Simulation summary

trigonal AlInNSb (P3m1) | DFT-PBEsol | unit cell volume (4 atoms): 85.46 Å³
orthorhombic Nb$_2$B$_3$ (Cmcm) | DFT-r2SCAN | unit cell volume (Z = 4): 201.6 Å³ | volume per atom: 10.08 Å³
Al2BP3 (I-4m2) | TM | unit cell volume: 205.5 Å³ | number of atoms in the cell: 12
trigonal Ta$_2$ZnN$_4$ (P$\bar{3}$m1) | DFT-r2SCAN | unit cell volume: 92.89 Å³ | number of formula units Z: 1 | volume per atom: 13.27 Å³